Simulation summary

Task: estimate the r²SCAN result for V₂TiN (P4/nmm).
Answer: unit cell volume 92.96 Å³, number of formula units Z 2 and volume per atom 11.62 Å³

Q: What does r²SCAN give for PtNi₃V₆ (Amm2)?
A: The volume of the unit cell is 249.9 Å³ and the number of atoms in the cell is 20.